{"formula": "orthorhombic tungsten cobalt phosphide WCoP", "sg": "No. 62", "case": "(001) slab, terminated by W over P", "xc": "DFT-r2SCAN", "WF [eV]": 4.34}
{"formula": "GdCu5In", "sg": "R-3m", "case": "(11-26) surface", "xc": "DFT-r2SCAN", "surface energy γ [J/m2]": 1.42}
{"formula": "tetragonal Ni-Ir compound Ni8Ir", "sg": "No. 139", "xc": "DFT-r2SCAN", "N(E_F) with SOC [per eV per atom]": 1.07, "cohesive energy with SOC [eV atom⁻¹]": 4.76}
{"formula": "tetragonal calcium nickel nitride CaNiN", "sg": "No. 131", "xc": "DFT (LDA)", "bulk modulus [GPa]": 129}
{"formula": "orthorhombic calcium yttrium phosphide Ca2YP", "sg": "No. 72", "xc": "DFT-r2SCAN", "mass per unit volume [g/cm³]": 2.48, "energy relative to competing phases [meV per atom]": 92, "cohesive energy (E_coh) [eV atom⁻¹]": 3.76, "D(E_F) [per eV per atom]": 0.72}
{"formula": "Zn2Al2S2Se3", "sg": "P-3m1", "xc": "SCAN+rVV10", "formation energy from the elements [eV atom⁻¹]": -0.88}
{"formula": "monoclinic rubidium beryllium tin chloride RbBeSnCl5", "sg": "No. 15", "xc": "r2SCAN+rVV10", "theoretical direct band gap [eV]": 3.23, "theoretical E_g (with SOC) [eV]": 2.94}
{"formula": "triclinic zirconium ruthenium oxide Zr6RuO", "sg": "No. 2", "xc": "DFT-r2SCAN", "elastic stiffness constant C11 [GPa]": 233, "elastic stiffness constant C12 [GPa]": 72.1, "elastic stiffness constant C13 [GPa]": 80.0, "elastic stiffness constant C22 [GPa]": 238, "elastic stiffness constant C23 [GPa]": 84.2, "elastic stiffness constant C33 [GPa]": 223}
{"formula": "monoclinic potassium sodium lanthanum bromide K2NaLaBr6", "sg": "No. 14", "xc": "r2SCAN+rVV10 shifted to the HSE06 gap", "n_∞": 1.72, "high-frequency dielectric constant ε_∞": 2.94, "refractive index at 589 nm": 1.75, "birefringence Δn at long wavelengths": 0.006, "birefringence (λ = 589 nm)": 0.007, "V_d": 35}
{"formula": "tetragonal Ca-Ag-Au-Ga compound Ca2AgAu4Ga3", "sg": "No. 115", "xc": "DFT-r2SCAN", "Au–Ga nearest-neighbor distance [Å]": 2.48, "Ag–Au nearest-neighbor distance [Å]": 2.72, "Ca–Au nearest-neighbor distance [Å]": 3.26}
{"formula": "rhombohedral Ca-Cu-In compound CaCu9In2", "sg": "No. 166", "xc": "DFT-r2SCAN", "n(Cu 3d) per atom summed over filled states": 9.8, "band center ε_3d − E_F of occupied Cu states [eV]": -3.11, "n(In 5s) per atom summed over filled states": 1.3, "band center ε_5s − E_F of occupied In states [eV]": -5.66, "n(In 5p) per atom summed over filled states": 2.6, "band center ε_5p − E_F of occupied In states [eV]": -3.66}
{"formula": "tetragonal niobium rhenium boride Nb2ReB2", "sg": "No. 127", "xc": "DFT-PBEsol", "rigidity modulus [GPa]": 202, "E [GPa]": 497}
{"formula": "La21Fe8C12Bi7", "sg": "Fm-3m", "xc": "DFT-r2SCAN", "formation energy from the elements [eV atom⁻¹]": -0.61}
{"formula": "Sm2SiO4Se", "sg": "Pbcm", "case": "Si 2p3/2 core level", "xc": "DFT-HSE06", "binding energy relative to the valence band maximum [eV]": 101.04}
{"formula": "Ca2Pt2Si", "sg": "Fdd2", "xc": "DFT-r2SCAN", "remark": "metallic, and in good metals electrons carry most of the heat", "bulk-to-shear modulus ratio": 2.18, "speed of longitudinal sound waves [km s⁻¹]": 4.16, "shear wave velocity [km s⁻¹]": 2.22, "Debye sound velocity v_D [km s⁻¹]": 2.48, "θ_Debye [K]": 267, "κ_min [W/(m K)]": 0.63}
{"formula": "monoclinic LaInGeS4", "sg": "No. 4", "xc": "r2SCAN+rVV10", "elastic stiffness constant C11 [GPa]": 53.5, "elastic stiffness constant C12 [GPa]": 11.9, "elastic stiffness constant C13 [GPa]": 14.4, "elastic stiffness constant C22 [GPa]": 48.0, "elastic stiffness constant C23 [GPa]": 4.9, "elastic stiffness constant C33 [GPa]": 36.8}
{"formula": "rhombohedral Zr-Pt-Al compound Zr2Pt3Al", "sg": "No. 166", "xc": "DFT-HSE06", "theoretical band gap [eV]": 0.00}
{"formula": "monoclinic manganese vanadium telluride MnV2Te4", "sg": "No. 12", "xc": "DFT-r2SCAN", "N(E_F) with SOC [per eV per atom]": 0.28}
{"formula": "hexagonal cobalt tantalum sulfide Co2Ta9S6", "sg": "No. 189", "xc": "DFT-r2SCAN", "interband ε_2 averaged over 800–2500 nm": 22}
{"formula": "tetragonal Cs2GeCl5F", "sg": "No. 107", "xc": "r2SCAN+rVV10", "rigidity modulus [GPa]": 8.2, "E [GPa]": 20.8, "transverse contraction ratio": 0.27, "mass per unit volume [g/cm³]": 3.50, "bulk modulus −V(∂P/∂V) [GPa]": 15.0, "A_U": 0.42}
{"formula": "trigonal Mo2V2S5Te3", "sg": "No. 156", "case": "Sb_Te center (site 1 of 3), 1/9 substitution", "xc": "DFT-r2SCAN", "electronic density of states near the Fermi level (within about 0.4 eV) [states/eV per atom]": 0.344, "spin polarization around the Fermi energy [%]": -7.54, "total spin magnetic moment of the cell [μB]": 5.976, "highest spin magnetic moment among all atomic sites [μB]": 1.125}
{"formula": "hexagonal Sm-Au-Pb compound SmAuPb", "sg": "No. 194", "xc": "DFT-r2SCAN", "unscreened free-carrier plasma energy ħω_p [eV]": 3.01, "minimum unscreened plasma energy over polarizations [eV]": 2.08, "energy of the lowest-lying plasmon [eV]": 11.18, "−Re(ε)/Im(ε) at a wavelength of 633 nm": 0.06, "solar absorptivity of the opaque material [%]": 43, "daylight transmission at 10 nm thickness [%]": 26}
{"formula": "Mg2Al2Se5", "sg": "P-3m1", "xc": "TASK", "theoretical difference between the minimum direct gap and the fundamental gap with the TASK functional [eV]": 0.10}
{"formula": "triclinic lithium zinc niobium oxide Li2ZnNb4O12", "sg": "No. 1", "xc": "DFT-r2SCAN", "low-frequency dielectric constant": 36.5}
{"formula": "orthorhombic BeZn3S2Se2", "sg": "No. 38", "xc": "PET-OMAD-S (machine-learned potential)", "bulk modulus [GPa]": 72}
{"formula": "Mn2N", "sg": "Pnnm", "xc": "DFT-r2SCAN", "V/N [Å3/atom]": 10.0}
{"formula": "orthorhombic Sc-Cu-Ga compound ScCu6Ga6", "sg": "No. 71", "xc": "DFT-r2SCAN", "CIELAB lightness L*": 81, "colour parameter a*": 3, "CIELAB b*": -4, "chroma in the CIE L*a*b* colour space": 5}
{"formula": "orthorhombic ordered InAs0.5P0.5", "sg": "No. 74", "xc": "DFT-HSE06", "remark": "doubtful: it includes the strain energy of another functional's geometry", "energy relative to the ordered P4/nmm structure [meV per atom]": 2.127}
{"formula": "CrGeSbO6", "sg": "P42nm", "xc": "DFT-HSE06", "theoretical direct band gap [eV]": 3.90, "theoretical E_g (with SOC) [eV]": 3.76}
{"formula": "trigonal hafnium oxide Hf6O", "sg": "No. 162", "xc": "DFT-PBEsol", "electronic density of states near the Fermi level (within about 0.2 eV) [states/eV per atom]": 0.537}
{"formula": "tetragonal RbNi(CN)2Cl", "sg": "No. 139", "xc": "DFT-r2SCAN", "formation energy from the elements [eV atom⁻¹]": -0.46}
{"formula": "78ZnO-22SnO2 glass (mol%)", "xc": "r2SCAN+rVV10", "remark": "a learned potential made the glass", "mass density ρ_m [g/cm³]": 6.001, "E [GPa]": 106.458, "average cation coordination number": 4.651, "average distance between bonded atoms [Å]": 2.015, "ΔE_f [eV atom⁻¹]": -1.625}